Calculated properties

Calculations on LiV3O8 (P21/m) with DFT (r2SCAN) yield a dNN(V–O) of 1.60 angstrom and a dNN(Li–O) of 2.05 angstrom. With DFT (r2SCAN), we obtain for ZnScInS4 (Imma) a magnitude of e²qQ/h at the Sc site of 4.37 MHz, a highest pure quadrupole resonance frequency of scandium of 0.917 MHz, a zz component of the In electric-field-gradient tensor in its principal axis system of 2.81 ×10²¹ V/m², an EFG asymmetry (In) of 0.11, a magnitude of e²qQ/h at the In site of 52.4 MHz and a highest pure quadrupole resonance frequency of indium of 8.73 MHz. Calculations on La1 O6 Sb1 Sr2 (Pn-3) with DFT (r2SCAN) yield a theoretical smallest valence-to-conduction band separation at the same k-point of 4.57 eV and a theoretical Eg^SOC of 4.53 eV. With r²SCAN+rVV10, we obtain for C16H28CoN10O10 (P-1) a magnetisation μ0M of 0.061 T. Calculations on Bi1 O6 Ta1 Ti1 (P-31c) with DFT (r2SCAN) yield a zz component of the Bi electric-field-gradient tensor in its principal axis system of -6.86 ×10²¹ V/m², an EFG asymmetry (Bi) of 0.00, a magnitude of e²qQ/h at the Bi site of 70.0 MHz, a highest pure quadrupole resonance frequency of bismuth of 11.7 MHz, a zz component of the Ti electric-field-gradient tensor in its principal axis system of 0.51 ×10²¹ V/m² and an EFG asymmetry (Ti) of 0.00. Calculations on a Nb_Mo center in In2 Mo1 O6 (P4_2/mnm) with r²SCAN with HSE06 band edges yield a trap level Et − Ev (-/0) of 0.78 eV and a trap depth Ec − Et (-/0) of 1.54 eV. With r²SCAN+rVV10, we obtain for Sr2SnSbP (P21/m) a hole effective mass along [010] of 1.2 mₑ, a mh at 19° to the (001) plane normal of 1.3 mₑ and a hole effective mass at 19° from the a axis of 3.4 mₑ. Calculations on As5 Ga4 In3 P2 (Cm) with DFT (r2SCAN) yield a CBM effective mass of 0.05 mₑ. With DFT (r2SCAN), we obtain for Cs2 H1 I1 (P4/mbm) (under biaxial strain of +1% in the (001) plane, other dimensions fixed) a theoretical min. direct gap of 3.397 eV. With r²SCAN+U, we obtain for Mn3 O8 Zn2 (P4_332) a net magnetic moment μ of 0.69 μB/atom. Calculations on C2 Cl2 Zr3 (P-3m1) with r²SCAN, from the optical spectrum yield a free-carrier plasma energy of 2.91 eV. With r²SCAN with HSE06 band edges, we obtain for a Eu_Y center in 4M-YSeF (atomic position 2e: 0.54, 0.25, 0.37) a trap level Et − Ev (-/0) of 1.31 eV and a trap depth Ec − Et (-/0) of 1.74 eV. Calculations on Al1 At5 Ba5 (C2/m) with r²SCAN+rVV10 yield a maximum ρλ over the transport axes of 449 ×10⁻¹⁶ Ω m². With DFT (r2SCAN), we obtain for Cd1 Te6 Zn5 (P3m1) (at the lattice parameters of MgZn5Te6) a theoretical min. direct gap of 1.490 eV. With DFT (r2SCAN), we obtain for V3Rh4Pt (Pmma) a N(EF) of 0.60 per eV per atom. With DFT (r2SCAN), we obtain for Mg1 Ru1 Sn1 (Cmcm) a volumetric mass density of 7.70 g/cm3, an atomization energy per atom of 3.92 eV/atom and a density of states at the Fermi level of 0.422 per eV per atom. Calculations on Au1 Cu1 F4 (P-1) with hybrid DFT (HSE06) yield a theoretical smallest valence-to-conduction band separation at the same k-point of 2.87 eV and a theoretical Eg^SOC of 2.57 eV. With r²SCAN+U, we obtain for Co1 Fe1 O12 P4 (C2/c) a single-crystal elastic constant C44 of 30.5 GPa, a single-crystal elastic constant C55 of 35.0 GPa, a single-crystal elastic constant C66 of 36.5 GPa, a single-crystal elastic constant C15 of 4.1 GPa, a single-crystal elastic constant C25 of -6.2 GPa and a single-crystal elastic constant C35 of -1.0 GPa. With r²SCAN with HSE06 band edges, we obtain for a La_Sr center in double perovskite Sr2ZnMoO6 (I4/m) (remark: further charges may be stable) a full width at half maximum of the emission band at 300 K for hole capture at charge 0 of 0.60 eV. Calculations on Fm-3m Cu(111) on P-3m1 Sc2C(0001) with r²SCAN+rVV10 yield a smallest cross-interface atomic separation of 2.58 angstrom and a contact potential difference V_CPD of 0.732 eV. With r²SCAN+rVV10, we obtain for C23H29O4P (P1) an electron effective mass me* (14° off the b-axis) of 8.4 mₑ and an electron effective mass m* along a direction tilted 14° from the reciprocal axis a* of 12 mₑ. With PET-MAD-S 1.6 (machine-learned potential), we obtain for Hf1 N6 Y4 Zr1 (C2/m) (biaxially strained by -1.2% in the (001) plane) a lowest ω_opt(Γ) (< 0 if imaginary) of 118.8 cm-1. With r²SCAN+SOC, we obtain for electrons in La3(BO3)S3 (P-1) a Seebeck coefficient at 900 K and a carrier concentration of 1e+18 cm⁻³ of -598 uV/K, a Seebeck coefficient at 900 K and a carrier concentration of 1e+19 cm⁻³ of -400 uV/K, a Seebeck coefficient at 900 K and a carrier concentration of 1e+20 cm⁻³ of -202 uV/K and a Seebeck coefficient at 900 K and a carrier concentration of 1e+21 cm⁻³ of -46 uV/K. Calculations on the Ag5 O12 Sb4(11-20) surface (R3m) with DFT (r2SCAN) yield a surface energy σ of 0.87 J/m².